Co<sub>2</sub>NiAl<sub>5</sub> (R-3m)
functional: PBEsol+DMFT
Sommerfeld coefficient γ: 53.496 mJ/(mol K²)